Simulation summary

We ran DFT (r2SCAN) on tin-119 Mössbauer spectra of Sn2V in #180 and found that its Sn isomer shift δ (vs. CaSnO3 or SnO2) is 2.09 mm/s, its tin quadrupole splitting Δ is 0.66 mm/s, its electric field gradient (EFG) Vzz at tin nuclei is -7.89 ×10²¹ V/m² and its EFG asymmetry (Sn) is 0.11. When InYO3 in #62 (+0.75% [001]/[010] shear strain) is calculated with DFT (r2SCAN), the static εr is 35. Measurements on unstrained InYO3 (hexagonal, P63cm) find a static permittivity of 10 (298 K, impedance analysis). When hexagonal InTbO3 in #185 (calculated at 600 K) is calculated with DFT (r2SCAN), the a-axis phonon thermal conductivity κph is 5.9 W/m·K, the lattice thermal conductivity along the b axis is 5.9 W/m·K and the κL along c is 6.7 W/m·K. We ran r²SCAN+rVV10 on beta-GeSe2 in #14 (orbitals: Ge Se) and found that its exfoliation energy is 12.3 meV/Å², its Ge s contribution to the monolayer valence band maximum is 0.00 %, its monolayer VBM Ge(p) fraction is 0.00 %, its Se s contribution to the monolayer valence band maximum is 0.00 %, its monolayer VBM Se(p) fraction is 98 % and its Ge s-orbital character of the CBM in the freestanding monolayer is 29 %. When PdIrHf2 in #12 is calculated with DFT (r2SCAN), the free-carrier plasma frequency is 3.44 eV, the Fermi velocity vF (rms) is 3.58 ×10⁵ m/s, the product of electrical resistivity ρ and carrier mean free path λ is 16.0 ×10⁻¹⁶ Ω m², the minimum unscreened plasma frequency is 3.16 eV, the maximum Drude plasma frequency is 3.82 eV and the product of resistivity and electron mean free path along the most favourable axis is 13.1 ×10⁻¹⁶ Ω m². We ran r²SCAN+rVV10 on C14H16CoN6O4S2 in #2 and found that its net magnetization is 0.1 μB per atom. We ran r²SCAN with HSE06 band edges on the point defect P_{Si} in high-temperature BaSiO3 (at the chemical potential limit most favorable to the defect) and found that its ΔHf (EF = E_VBM + Eg/2) is 0.29 eV. When Sn3Se4Te2 in #164 is calculated with rVV10, the lowest optical-branch frequency at the BZ center (negative for an imaginary mode) is 19.91 1/cm. When NiGeF6 in #148 is calculated with r²SCAN+U and HSE06, the static εr is 5. When the (131) surface of Sc2Te3 in C2/m (ending in Sc2Te3 over Sc2Te3) is calculated with r²SCAN+rVV10, the surface energy is 0.5 J/m². When La3Pd4Zn2 in C2/m is calculated with DFT (r2SCAN), the electronic density of states at the Fermi level N(EF) is 0.58 per eV per atom. We ran DFT (r2SCAN) on Zn3Sb2 in #113 and found that its 450 nm reflectance is 54 %, its 550 nm reflectance is 51 %, its 633 nm reflectance is 49 % and its 650 nm reflectance is 48 %. We ran DFT (r2SCAN) on AlLaO3 in #14 and found that its O 2p PDOS per atom integrated over occupied states is 5.0 and its occupied O 2p band center relative to the valence band maximum is -1.52 eV. When BiSr2Cs2Sb in #99 is calculated with r²SCAN+rVV10, the rms displacement of Cs along c at 298 K is 0.166 Å, the rms vibrational amplitude of cesium in a direction perpendicular to c at 298 K is 0.228 Å, the rms displacement of Sr along c at 298 K is 0.159 Å, the rms vibrational amplitude of strontium in a direction perpendicular to c at 298 K is 0.126 Å, the rms displacement of Bi along c at 298 K is 0.142 Å and the rms vibrational amplitude of bismuth in a direction perpendicular to c at 298 K is 0.140 Å. We ran r²SCAN+rVV10 on ordered Mg0.5Zn0.5S in #115 and found that its area fraction of {001} facets in the Wulff shape is 2.5 %. When N on O's site in LaSiBO5 in P31 (site 3a at 0.33 0.14 0.31) is calculated with r²SCAN with HSE06 band edges, the E_ZPL (electron capture, initial charge 0) is 5.20 eV, the E_rel (e⁻ capture at q = 0) is 1.20 eV, the average phonon energy for electron capture in charge state 0 is 84 meV, the lower bound to the Huang-Rhys S factor for electron capture at a centre in charge state 0 is 14.2, the classical nonradiative multiphonon (NMP) barrier for electron capture in charge state 0 is 3.35 eV and the luminescence band maximum for radiative capture of an electron by the defect with charge 0 is 4.01 eV. We ran hybrid DFT (HSE06) on MgZr2Rh in P4mm (remark: without LO-TO splitting) and found that its highest Γ-point phonon frequency is 285 1/cm. When Zn2Rh3Sb in #164 is calculated with DFT (r2SCAN), the shear modulus is 49 GPa and the elastic modulus is 134 GPa. We ran DFT (r2SCAN) on HfCa2S4 in #65 (calculated at 300 K) and found that its 50% thermal conductivity accumulation frequency at 100 nm grain size is 89 1/cm and its 90% thermal conductivity accumulation frequency at 100 nm grain size is 193 1/cm. We ran DFT (r2SCAN) on Ru2SrLi2O7 in #139 and found that its Néel temperature is 298 K, its molecular-field ordering temperature is 539 K, its Curie–Weiss θ is -585 K, its magnon energy bandwidth is 124 meV, its maximum magnon velocity is 46 km/s and its slowest spin-wave velocity vsw is 0.25 km/s. When interstitial Sc in ScF3 in Pm-3m is calculated with r²SCAN with HSE06 band edges, the (3+/2+) level relative to the valence band maximum is 6.10 eV and the (3+/2+) level's depth below the conduction band minimum is 2.70 eV. When Pd2BaF11 in #140 is calculated with DFT (r2SCAN), the electric field gradient (EFG) Vzz at barium nuclei is 2.80 ×10²¹ V/m², the EFG asymmetry (Ba) is 0.00, the size of the Ba NMR quadrupolar coupling CQ is 16.0 MHz and the highest ν_NQR(Ba) is 7.99 MHz. We ran r²SCAN+rVV10 on AlNaTe2 in #33 and found that its density is 4.02 g/cc, its energy relative to competing phases is 17 meV per atom and its atomization energy per atom is 3.27 eV atom⁻¹. We ran DFT (r2SCAN) on the (310) surface of La3Au3Bi4 in I-43d and found that its surface energy is 0.8 J/m².